CdZn3SeTe3 (space group R3m), I substituting for Te (site 3 of 3), 1 in 12; r2SCAN+rVV10; substitution energy: 1.27 eV
SrRuIr2Ga4 (space group R-3m), Ca substituting for Sr, 1 in 4; HSE06; substitution energy: -0.04 eV
geikielite (MgTiO3), point defect Bi_Mg, 1 in 8; MACE-MPA-0 (machine-learned potential); substitution energy: 4.49 eV
TaMoS3Se (space group P3m1), Bi substituting for Se (next to 3 Ta), 1 in 6; rev-vdW-DF2 (remark: doubtful: it includes the strain energy of another functional's geometry); substitution energy: 1.89 eV
In2Si2O7 (space group Fd-3m), Ga substituting for Si, 1 in 8; r²SCAN; substitution energy: 4.63 eV
RhClI2, Se substituting for I in a sheet, 1 in 16; LDA (remark: doubtful: it includes the strain energy of another functional's geometry); substitution energy: 1.21 eV
tetragonal PuRu2Si2 (space group I4/mmm), point defect Hf_Pu, 1 in 5; r²SCAN; substitution energy: 0.55 eV
CsCl-type CoSi, cobalt-site vanadium, 1 in 16; PET-OMat-S (machine-learned potential); substitution energy: 0.16 eV